With r²SCAN, we obtain for Co(ClO4)2 (R-3) (remark: the magnetic order is undecided) a total magnetic moment per formula unit of 3.00 μB.